Computed values

r2SCAN predicts that intermetallic Co2Ni5Pt2 [C2/m] has a heat of formation of -0.06 eV per atom. r²SCAN+U, scaled to measurement predicts that Ca2F5HOSr [R-3m] has an Eem(Mn²⁺) from r²SCAN+U of 2.39 eV. PBEsol predicts that intermetallic Hf2RuCu [Fm-3m] has a min. optical phonon freq. at Γ (imag. as negative) of 118.5 cm-1. HSE06 predicts that substitutional Al on the Zn site neighboring the H interstitial (Al_Zn–H_i) in wurtzite OZn has a binding energy Eb for EF at the VBM (energy released on pairing) of -0.53 eV, a binding energy Eb for EF at midgap (energy released on pairing) of -0.53 eV, a binding energy Eb for EF at the CBM (energy released on pairing) of -0.53 eV and a binding energy Eb for neutral pair from neutral constituents (energy released on pairing) of -0.53 eV. r2SCAN predicts that intermetallic Sc5Pd6Zn [Immm] has an ε″ (interband, 3 eV) of 5.8 and an ε″ (interband, 5 eV) of 15. r²SCAN+rVV10 predicts that AsAuTe [P-1] has a reflectance at a wavelength of 450 nm of 49 %, a reflectance at a wavelength of 550 nm of 46 %, a reflectance at a wavelength of 633 nm of 49 % and a reflectance at a wavelength of 650 nm of 50 %. r²SCAN+rVV10 predicts that lithium neodymium samarium telluride (Li3Nd2SmTe6) [C2/m] has a cell volume per atom of 29.9 Å³/atom. r²SCAN+rVV10 with HSE06 band edges gives P6_3/mmc InGaO3(0001) with a Ccce AuSn4(001) overlayer (remark: this method failed a lab check: a barrier's change between two metals on one substrate) an n-type barrier height of -0.30 eV and a p-type barrier height of 3.60 eV. r2SCAN gives intermetallic Ti3NbGa2 [P-3m1] a rigidity modulus of 76.1 GPa, an E-modulus of 193 GPa, a Poisson's coefficient ν of 0.27, a ρ of 6.46 g/cm³, an incompressibility K of 137 GPa and a universal anisotropy index (5G_V/GR + KV/KR − 6) of 0.04. r2SCAN gives H5Na7O [Cmcm] a mean Bader effective charge QB of Na of 0.82 e, a mean Bader effective charge QB of O of -1.64 e and a mean Bader effective charge QB of H of -0.82 e. r²SCAN with HSE06 band edges gives Ta on ZnS(110) (remark: this method failed a lab check: a barrier's change between two contacts on one III–V crystal; this method failed a lab check: a barrier's change between two nitrides or other such compounds on Si or Ge) an n-type barrier height of 0.81 eV and a p-type barrier height of 2.54 eV. Measurements on Ta on ZnS find a Schottky barrier for electrons of 1.1 eV (300 K, n-type, highest reported value). r2SCAN gives La5In2Ge [Pbam] a real part of the relative permittivity at 633 nm of -2.1 and a dielectric loss factor ε″ at 633 nm wavelength of 21. HSE06 predicts that intermetallic MgPt6Pd [Fm-3m] has a cell volume per atom of 15.0 Å³/atom. r²SCAN+rVV10 predicts that As2Mn6Te3 [Cmme] has a heat of formation of -0.49 eV per atom. Eliashberg theory (on r²SCAN's linear response, with PBEsol's spin-orbit correction) predicts that platinum boride (PtB) [R-3m] has a Sommerfeld coefficient γ (r2SCAN, SOC-corrected where applicable) of 0.90 mJ/(mol K²), a superconducting transition temperature from anisotropic Eliashberg theory in r2SCAN, including any correction for spin-orbit coupling of 0.0 K, a total EPC strength of 0.24, a r2SCAN-based isotropic Migdal–Eliashberg critical temperature corrected for spin-orbit interaction where applicable of 0.0 K, a r2SCAN λ⟨ω²⟩ with spin-orbit correction where applied of 193 meV² and a logarithmic average phonon frequency ω_log of 13.0 meV. r²SCAN+rVV10 gives rhodium titanium telluride (RhTiTe4) [C2/m] a second-order elastic constant C46 of -0.7 GPa. r2SCAN gives intermetallic Sc2Cu3 [Cmce] an ωp of 3.30 eV, an RMS Fermi velocity of 2.68 ×10⁵ m/s, a ρ0λ product of 13.3 ×10⁻¹⁶ Ω m², a smallest intraband plasma frequency of 2.87 eV, a largest principal value of ωp of 3.81 eV and a resistivity × MFP along the best axis of 10.4 ×10⁻¹⁶ Ω m². r2SCAN predicts that intermetallic Ti4ZnSn [C2/m] has an ωp of 2.26 eV, an RMS Fermi velocity of 2.67 ×10⁵ m/s, a ρ0λ product of 29.6 ×10⁻¹⁶ Ω m², a smallest intraband plasma frequency of 1.91 eV, a largest principal value of ωp of 2.62 eV and a resistivity × MFP along the best axis of 24.8 ×10⁻¹⁶ Ω m². r²SCAN with HSE06 band edges gives substitutional Si on the N site (SiN) in strontium molybdenum nitride (SrMoN3) [P1] (site 1a at 0.65 0.38 0.68) an E(3+/2+) - E_VBM of 0.77 eV and an E_CBM - E(3+/2+) of 0.66 eV. r2SCAN gives intermetallic Ta2PdPt9 [P4/mmm] a real part of the relative permittivity at 633 nm of 4.1 and a dielectric loss factor ε″ at 633 nm wavelength of 39. r2SCAN predicts that KHC4O4Cl2 [P1] has a high-frequency dielectric constant of 2.66, an ε_ion of 3.01, a refractive index of 1.63, a birefringence of 0.247, a R (below Eg) of 0.057 and an electronic polarizability αe of 14.9 Å³ per formula unit. r2SCAN predicts that yttrium rhodium germanide (YRh2Ge) [I4/mmm] has a cell volume per atom of 16.5 Å³/atom. HSE06 gives KZn2BO3Cl2 [R32] (+1.5% biaxial strain in the (0001) plane, other dimensions held) a min. optical phonon freq. at Γ (imag. as negative) of 48.58 cm-1. r²SCAN+U+rVV10 shifted to the HSE06 gap gives gallium vanadium bromide (GaVBr4) [C2/m] a refractive index (589 nm, 41° from c) of 2.29, a b-axis refractive index at 589 nm of 2.46 and an index of refraction at 589 nm along a principal axis tilted 24° from a of 2.80. r2SCAN predicts that intermetallic Pd5Au4 [C2/m] has a second-order elastic constant C44 of 68.8 GPa, a second-order elastic constant C55 of 30.5 GPa, a second-order elastic constant C66 of 70.5 GPa, a second-order elastic constant C15 of 25.5 GPa, a second-order elastic constant C25 of 2.6 GPa and a second-order elastic constant C35 of -29.4 GPa. r²SCAN+U shifted to the HSE06 gap gives ErVO3 [Pnma] (remark: 4f levels left out) an E_onset (direct absorption, α = 10/μm) of 3.26 eV and an absorption coefficient at 589 nm from direct transitions of 0.00 per μm. r²SCAN+rVV10 gives amorphous Sn71Ga21In8 oxide (remark: a learned potential made the glass) a harmonic heat capacity at 100 K of 0.160 kJ/(kg K), a harmonic heat capacity at 150 K of 0.241 kJ/(kg K), a harmonic heat capacity at 200 K of 0.305 kJ/(kg K), a harmonic heat capacity at 250 K of 0.353 kJ/(kg K), a harmonic heat capacity at 300 K of 0.388 kJ/(kg K) and a harmonic heat capacity at 400 K of 0.434 kJ/(kg K). r²SCAN+U gives A-site-ordered perovskite Cu3Mn4O12Sm a heat of formation of -1.86 eV per atom. HSE06 gives magnesium mercury sulfide (MgHg4S5) [P3m1] a computed band-gap energy of 0.74 eV. r²SCAN+rVV10 gives rubidium potassium gold antimonide (Rb3K2AuSb2) [R-3m] an electron effective mass of 0.23 mₑ. vdW-DF2 gives the (010) surface of In2Ga3N3As2 [Cm] (7.2 Å film) a surface ionization potential of 5.41 eV. r²SCAN+SOC predicts that cesium magnesium gold sulfide (CsMgAuS2) [Cmme] has a heat of formation of -1.23 eV per atom.